First-principles data

Calculations on Zn substituting for Ni in MoRu2Ni [P4/mmm] (1 in 8) with HISS yield a N(E) within ~0.4 eV of EF of 0.444 states/eV per atom.

With r2SCAN+rVV10, we obtain for Cs3GaTe3 [C2/m] a VBM-referenced center of mass of the occupied Te 5s partial DOS of -9.77 eV, a 5p orbital population per Te atom (occupied states) of 4.9 and a VBM-referenced center of mass of the occupied Te 5p partial DOS of -0.97 eV.

With r2SCAN, we obtain for YIn4 [Imma] an elastic shear modulus of 18.4 GPa, a Young modulus of 49.7 GPa, a Poisson's ratio (μ) of 0.35, a calculated density of 7.27 g/cm³, a bulk modulus (K) of 54.5 GPa and an elastic anisotropy (universal index) of 1.0.

With HSE06+SOC, we obtain for electrons in RhSbSe [P213] a thermoelectric power (TEP) at 600 K with doping of 1e+18 per cubic centimetre of -738 μV/K, a thermoelectric power (TEP) at 600 K with doping of 1e+19 per cubic centimetre of -539 μV/K, a thermoelectric power (TEP) at 600 K with doping of 1e+20 per cubic centimetre of -343 μV/K and a thermoelectric power (TEP) at 600 K with doping of 1e+21 per cubic centimetre of -159 μV/K.

Calculations on Ta3Nb4Pd [Pmmm] with r2SCAN yield a Re(ε) at 633 nm of -8.3 and an Im(ε) at 633 nm of 23.

With HSE06, we obtain for Y6As2SbBi3 [C2/m] (pressure: 4 GPa) a N(E) within ~0.4 eV of EF of 0.106 states/eV per atom.

With r2SCAN, we obtain for In4Ga4Sn [I4/mmm] a calculated density of 6.92 g/cm³.

Calculations on Bi2O2Te(101) (I4/mmm) on La2O3(01-11) (P-3m1) with r2SCAN+rVV10 yield an ideal work of separation of 0.916 J m-2, a minimum interfacial distance of 2.14 angstrom and an interface dipole of 0.588 eV.

Calculations on La2CdPbO4Br2 [Amm2] with r2SCAN yield an average high-frequency dielectric constant of 4.275 and a directionally averaged long-wavelength refractive index of 2.068.

Calculations on 1L-PtSSe/1L-WSeTe with HSE06 with r2SCAN's spin-orbit shift yield a calculated bandgap of WSeTe of 1.493 eV and a calculated bandgap of PtSSe of 2.111 eV.

Calculations on PrRu4B4 [I41/acd] with r2SCAN yield a CIE L* of 80, a CIE 1976 a* coordinate of 0.00, a yellowness (b*) of 3 and a C*ab of 3.

With r2SCAN, we obtain for Ti3Ta2Nb2 [C2/m] a density of states at the Fermi energy including spin-orbit interaction of 1.25 per eV per atom and a SOC-corrected cohesive energy of 5.91 eV/atom.

With PBEsol, we obtain for Ta2InC [R3m] (on the lattice of Hf2InC) (remark: without LO-TO splitting) a highest optical phonon frequency at Γ of 587 cm-1.

With HSE06, we obtain for W4Si3Ge5 [Imm2] an E_form of -0.1 eV/atom.

Calculations on LiPb(11-20) (R-3m) on MgMoO4(010) (C2/m) with r2SCAN+rVV10 (remark: this method failed a lab check: work of separation) yield an ideal work of separation of 0.42 J m-2.

Calculations on Fe3Co3Si2 [Pmmm] with r2SCAN yield a reflectance (λ = 450 nm) of 51 %, a reflectance (λ = 550 nm) of 54 %, a reflectance (λ = 633 nm) of 55 % and a reflectance (λ = 650 nm) of 55 %.

With r2SCAN+rVV10, we obtain for Ag3SbSe4 [I-42m] an imaginary part of the dielectric constant due to interband transitions at 3 eV of 8.3 and an imaginary part of the dielectric constant due to interband transitions at 5 eV of 5.3.

Calculations on Pt5Cu2Ge [Pbam] with r2SCAN yield a main component Vzz of the EFG tensor at Cu of 1.42 ×10²¹ V/m², a Cu-site field-gradient asymmetry parameter of 0.27, an absolute value of the nuclear quadrupole coupling constant of copper of 7.54 MHz, a highest NQR transition frequency for Cu of 3.81 MHz, a main component Vzz of the EFG tensor at Ge of 6.84 ×10²¹ V/m² and a Ge-site field-gradient asymmetry parameter of 0.36.

Calculations on La2BiTe [R-3m] with HSE06 yield a N(E) within ~0.4 eV of EF of 0.377 states/eV per atom.

With r2SCAN, we obtain for a neutral Sc vacancy in Gd2S3-type Sc2O3 [Pnma] (site 4c at 0.18 0.25 0.2, Sc-rich) a formation energy before relaxation of 14.49 eV.

With HISS, we obtain for SrCaPdGa [Amm2] a N(E) within ~0.2 eV of EF of 0.476 states/eV per atom and an average band velocity magnitude at EF of 5.817 10⁵ m/s.

Calculations on Ca4LaMg5 [P4/mmm] with r2SCAN yield a ρλ figure of merit along the worst transport axis of 22.9 ×10⁻¹⁶ Ω m² and a transport spin polarisation of -5 %.

Calculations on Na2RuZnC6N6 [Fm-3m] with rSCAN (remark: doubtful: it includes the strain energy of another functional's geometry) yield an E_form of -0.1 eV/atom.

With PBEsol, we obtain for SnSi2Ge3 [Cm] (remark: doubtful: the gap is so narrow that the bands may be crossed or inverted) a calculated band gap of 0.1 eV.

Calculations on LaCuS2 [P3m1] with HISS yield a calculated smallest valence-to-conduction band gap at the same k-point of 3.515 eV.

Calculations on Ir(111) deposited on Ta2C(01−11) with r2SCAN+rVV10 yield a metal–substrate distance of 2.15 angstrom.

With r2SCAN, we obtain for Pb2InTaO6 [C2/m] a main component Vzz of the EFG tensor at Pb of -7.17 ×10²¹ V/m², a Pb-site field-gradient asymmetry parameter of 0.41, a main component Vzz of the EFG tensor at In of 2.39 ×10²¹ V/m², an In-site field-gradient asymmetry parameter of 1, an absolute value of the nuclear quadrupole coupling constant of indium of 44.7 MHz and a highest NQR transition frequency for In of 6.80 MHz.

With r2SCAN, we obtain for Pd12ZnBi3 [P4/mmm] a Pd 4d contribution to N(EF) in states per eV per Pd atom of 0.19, a Zn 3d contribution to N(EF) in states per eV per Zn atom of 0.003, a Bi 6s contribution to N(EF) in states per eV per Bi atom of 0.025 and a Bi 6p contribution to N(EF) in states per eV per Bi atom of 0.36.

Calculations on Ca2RhTaO6 [P21/c] with r2SCAN yield a band gap pressure coefficient of 13.5 meV/GPa, a calculated volume deformation potential of the band gap aV of -2.54 eV, a calculated direct band gap deformation potential ∂Eg,dir/∂ln V of -2.41 eV and a bulk modulus (K) of 188 GPa.

With r2SCAN, we obtain for Hf3GeO8 [P-43m] (at 300 K) a phonon frequency at which cumulative κ_lat reaches 50% of the total of 63 cm-1 and a phonon frequency at which cumulative κ_lat reaches 90% of the total of 258 cm-1.

With r2SCAN+rVV10 shifted to the HSE06 gap, we obtain for BaCaCdBi2 [Cmc21] an index of refraction along a at a wavelength of 589 nm of 4.81, a refractive index at 589 nm for light polarized along b of 4.80 and a RI at 589 nm (along c) of 4.94.

Calculations on Ba2Pd2SeS3 [P-1] with MACE-MPA-0+D3(BJ) (machine-learned potential) yield an E_form of -1.3 eV/atom.